Simulation summary

Task: estimate the PBEsol+DMFT result for As1 Co1 Hf1 Zr1(100) in P21/m, No. 11 (9.9 Å thick film).
Answer: electronic heat capacity coefficient γ 9.528 mJ/(mol K²)

Task: estimate the PBEsol+DMFT result for Cl1 I7 Mo2 O2 in P1, No. 1.
Answer: electronic heat capacity coefficient γ 9.50 mJ/(mol K²)

Q: What does PBEsol+DMFT give for Cu2 Se6 Te1 in P-31m, No. 162?
A: The electronic heat capacity coefficient γ is 11.349 mJ/(mol K²).

Task: estimate the PBEsol+DMFT result for C1 N2 Nb3 in I4/mmm, No. 139.
Answer: electronic heat capacity coefficient γ 7.410 mJ/(mol K²)

Q: What does PBEsol+DMFT give for WC-type niobium(III) nitride (NbN) (strained +4.5% in shear between [11-20] and [1-100])?
A: The electronic heat capacity coefficient γ is 0.322 mJ/(mol K²).
In experiments on unstrained NbN (phase not stated), the Sommerfeld coefficient is 2.6 mJ/(mol K²) (low-temperature specific heat).

Task: estimate the PBEsol+DMFT result for Dy1 Ga4 Ti2 in I4/mmm, No. 139.
Answer: electronic heat capacity coefficient γ 16.632 mJ/(mol K²)

Task: estimate the PBEsol+DMFT result for Co1 Pt1 Se4 in P2/m, No. 10 (uniaxial strain ε = +1.5% along [010]).
Answer: electronic heat capacity coefficient γ 4.356 mJ/(mol K²)

Q: What does PBEsol+DMFT give for Pd1 Ta4 in I4/m, No. 87?
A: The electronic heat capacity coefficient γ is 11.230 mJ/(mol K²).

Q: What does PBEsol+DMFT give for Nb1 S1 Se3 W1 in P3m1, No. 156 (-1.6% isotropic strain within the (0001) plane)?
A: The electronic heat capacity coefficient γ is 8.160 mJ/(mol K²).

Task: estimate the PBEsol+DMFT result for Fe2Co3Ni3 in P-1.
Answer: electronic heat capacity coefficient γ 114.56 mJ/(mol K²)

Q: What does PBEsol+DMFT give for Hf1 Mo3 Nb1 Ta1 in Cmm2, No. 35 (lattice fixed to that of TiTaNbMo3)?
A: The electronic heat capacity coefficient γ is 13.920 mJ/(mol K²).

Task: estimate the PBEsol+DMFT result for CaVB4 in P6/mmm.
Answer: electronic heat capacity coefficient γ 6.450 mJ/(mol K²)

Task: estimate the PBEsol+DMFT result for Fe2 La1 N1 P1(100) in Cmcm, No. 63 (7.5 Å thick film).
Answer: electronic heat capacity coefficient γ 24.160 mJ/(mol K²)

Q: What does PBEsol+DMFT give for CaCo3ZnAl in P2/m?
A: The electronic heat capacity coefficient γ is 86.52 mJ/(mol K²).

Task: estimate the PBEsol+DMFT result for Ni1 Pt4(110) in I4/m, No. 87 (8.6 Å thick film).
Answer: electronic heat capacity coefficient γ 35.835 mJ/(mol K²)

Task: estimate the PBEsol+DMFT result for hexagonal C40 titanium disilicide (TiSi2).
Answer: electronic heat capacity coefficient γ 3.168 mJ/(mol K²)
In experiments on TiSi2 (face-centred orthorhombic, Fddd), the Sommerfeld coefficient is 3.36 mJ/(mol K²) (single crystal, low-temperature heat capacity).